## orthorhombic intermetallic LaPdIn2 (Cmcm, orthorhombic)
r²SCAN results
cell volume (16 atoms): 381.4 Å³